Compound  Symmetry  System  Theory  Result
rhombohedral ordered Mg0.8Zn0.2Se  R3m  -  SevenNet-l3i5 (machine-learned potential)  lowest optical phonon at the zone centre (negative if imaginary) 34.43 cm⁻¹
hexagonal Zr3CuGa5  P-62m  -  PET-OMat-S (machine-learned potential)  lowest optical phonon at the zone centre (negative if imaginary) 83.25 cm⁻¹
rhombohedral As2Ga2AlSb5  R3m  -  DFT (PBEsol)  lowest optical phonon at the zone centre (negative if imaginary) -25.02 cm⁻¹
trigonal ZrSn2Se6  P-3m1  in the ZrPt2Se6 lattice  r2SCAN+D3(BJ)  lowest optical phonon at the zone centre (negative if imaginary) 36.85 cm⁻¹
WC-type zirconium monosulfide  -  -  HISS  lowest optical phonon at the zone centre (negative if imaginary) 329.7 cm⁻¹
orthorhombic CsCuSe  Cmcm  uniaxially strained by -1.2% along [100]  PBE0+SOC  lowest optical phonon at the zone centre (negative if imaginary) 23.52 cm⁻¹
monoclinic VTaGe4  C2/m  P = 5 GPa  PET-MAD-S 1.6 (machine-learned potential)  lowest optical phonon at the zone centre (negative if imaginary) 133.0 cm⁻¹
rhombohedral BaAg4Sb2  R-3m  -  hybrid DFT (HSE06)  lowest optical phonon at the zone centre (negative if imaginary) 39.59 cm⁻¹
cubic CoPd3Si8  Pm-3m  -  SevenNet-0 (machine-learned potential)  lowest optical phonon at the zone centre (negative if imaginary) 10.73 cm⁻¹
rhombohedral TiSSe  R-3m  -  r2SCAN+D3(BJ)  lowest optical phonon at the zone centre (negative if imaginary) 27.41 cm⁻¹
orthorhombic Rb2NaAgTiSe4  C222  P = 2 GPa  r2SCAN+D3(BJ)-ATM  lowest optical phonon at the zone centre (negative if imaginary) 17.18 cm⁻¹; mean electronic relative permittivity 4.588; long-wavelength refractive index (mean over directions) 2.142
CsKNaSb  P-3m1  -  DFT-LDA  lowest optical phonon at the zone centre (negative if imaginary) 38.58 cm⁻¹
tetragonal ordered Cs0.5K0.5HI2  I422  P = 1 GPa  CHGNet 0.3.0 (machine-learned potential)  lowest optical phonon at the zone centre (negative if imaginary) -654.6 cm⁻¹
Sn3Si2  I41/amd  -  HISS  lowest optical phonon at the zone centre (negative if imaginary) 45.97 cm⁻¹
trigonal Ge3Ga3Sb3SeS2  P31m  uniaxially strained by -1% along [11-20]  rVV10  lowest optical phonon at the zone centre (negative if imaginary) 50.88 cm⁻¹
ThCr2Si2-type SrCo2Si2  I4/mmm  +0.5% biaxial strain in the (001) plane  DFT (r2SCAN)  lowest optical phonon at the zone centre (negative if imaginary) 153.6 cm⁻¹